{"compound": "Ga3AlP4", "space_group": "P-43m", "system": "interstitial P", "method": "HSE06 hybrid DFT", "zero-phonon line energy E_ZPL for capture of a hole by the defect with charge 0 [eV]": 1.25, "Franck–Condon relaxation energy on hole trapping by the 0 charge state [eV]": 1.09}
{"compound": "Mg-Ga compound MgGa2", "space_group": "P6/mmm, hexagonal", "method": "r2SCAN meta-GGA", "EFG tensor eigenvalue V_zz for Mg [×10²¹ V/m²]": -0.36, "EFG asymmetry parameter η at the Mg site": 0.00, "size of the Mg NMR quadrupolar coupling C_Q [MHz]": 1.76, "max. NQR freq. (Mg) [MHz]": 0.527, "EFG tensor eigenvalue V_zz for Ga [×10²¹ V/m²]": 4.36, "EFG asymmetry parameter η at the Ga site": 0.00}
{"compound": "Sc7CBr12", "space_group": "R3, rhombohedral", "method": "HSE06 hybrid DFT", "magnitude of the largest Sc magnetic moment within atomic spheres [Bohr magnetons]": 0.38}
{"compound": "Sm2OS2", "space_group": "P21/c, monoclinic", "system": "(100) facet, terminated by S over Sm", "method": "r2SCAN meta-GGA", "remark": "4f levels left out", "occupied surface-state energy referenced to the valence band top [eV]": 0.39, "tensile surface stress τ averaged over in-plane directions [N/m]": 0.8}
{"compound": "Al5As2PSe3", "space_group": "Pmm2", "method": "r2SCAN meta-GGA", "remark": "signs depend on the cell's orientation", "linear electrooptic coefficient r51 (ionic term) [pm/V]": -0.19, "linear electrooptic coefficient r23 (ionic term) [pm/V]": 0.44, "linear electrooptic coefficient r42 (ionic term) [pm/V]": 0.44, "linear electrooptic coefficient r13 (ionic term) [pm/V]": -0.40, "linear electrooptic coefficient r33 (ionic term) [pm/V]": 0.01}
{"compound": "cubic BaF2", "space_group": "Fm-3m", "method": "HSE06+D3", "heat of formation [eV/atom]": -4.1, "experiment": "formation enthalpy = -1207.1 kJ/mol (298 K)"}
{"compound": "beta-BeO", "system": "N_O, under the most favorable growth conditions for the defect", "method": "r2SCAN with HSE06 band edges", "defect formation energy of the 0 charge state for E_F at the valence band edge [eV]": 2.42, "defect formation energy of the -1 charge state for E_F at the valence band edge [eV]": 5.48}
{"compound": "calcium copper nickel nitride (Ca2CuNiN2)", "space_group": "P42/mnm, tetragonal", "system": "double counting: fixed, bands: pbesol, kelvin: 600", "method": "PBEsol+DMFT at 600 K with a fixed double counting", "minimum of the magnetic-ion character at the VBM and at the CBM (DMFT, 0 if gapless or if the gap is set by a wide band) [%]": 50}
{"compound": "FeCoIr", "space_group": "I4mm", "method": "r2SCAN + SOC", "MAE density [MJ/m³]": 10.6, "magnetocrystalline anisotropy (MCA) [meV per magnetic atom]": 1.3, "magnetic anisotropy field H_K [T]": 15, "magnetic hardness parameter √(K/(μ₀M_s²))": 2.01, "theoretical (BH)_max [kJ/m³]": 658, "μ₀M_spin [T]": 1.82}
{"compound": "silver telluride (AgTe2)", "space_group": "Pa-3, cubic", "method": "r2SCAN+rVV10", "heat of formation [eV/atom]": 0.0}
{"compound": "Ca-Pd-Zn-Ga compound CaPdZnGa", "space_group": "R3m, rhombohedral", "method": "DFT (PBEsol)", "wavenumber of the lowest-lying optical phonon at the Brillouin zone centre (negative if imaginary) [cm^-1]": 73.03, "basal-plane resistivity due to electron-phonon scattering at 300 K [μΩ cm]": 23.76, "c-axis electron-phonon resistivity at 300 K [μΩ cm]": 105.6, "total EPC strength λ": 0.976, "mean free path of electrons at 300 K [nm]": 3.888}
{"compound": "cubic CuCl (110)/TiO2 (110) (P42/mnm) junction", "method": "r2SCAN+rVV10", "work of separation (WoS) [J m-2]": 0.340, "shortest interfacial contact distance [Å]": 1.90, "interface dipole [eV]": -0.401}
{"compound": "yttrium molybdenum oxide (Y6MoO12)", "space_group": "R-3, rhombohedral", "system": "Mn_Mo", "method": "r2SCAN with HSE06 band edges", "unpaired-electron count n_unp at a net charge of +1": 2, "unpaired-electron count n_unp at a net charge of -2": 3}
{"compound": "strontium zinc bismuth antimonide (Sr2ZnBiSb)", "space_group": "Cmc21, orthorhombic", "method": "r2SCAN+rVV10", "average phonon frequency of the Sr atoms [cm^-1]": 106, "average phonon frequency of the Zn atoms [cm^-1]": 112, "average phonon frequency of the Bi atoms [cm^-1]": 73, "average phonon frequency of the Sb atoms [cm^-1]": 106}
{"compound": "LaCuZnP2", "space_group": "P3m1", "method": "r2SCAN meta-GGA", "ion-clamped dielectric constant": 16.0, "ionic dielectric constant": 9.84, "refractive index n": 4.00, "birefringence δ": 0.176, "electronic zero-frequency reflectivity R(0)": 0.360, "clamped-ion polarisability [Å³ per formula unit]": 19.2}
{"compound": "SrCa2Si6", "space_group": "C2/m", "method": "r2SCAN meta-GGA", "imaginary part of the dielectric constant due to interband transitions at 0.5 eV": 0.54, "imaginary part of the dielectric constant due to interband transitions at 0.75 eV": 1.8, "imaginary part of the dielectric constant due to interband transitions at 1 eV": 3.3, "imaginary part of the dielectric constant due to interband transitions at 1.25 eV": 5.0, "imaginary part of the dielectric constant due to interband transitions at 1.5 eV": 6.8, "imaginary part of the dielectric constant due to interband transitions at 2 eV": 14}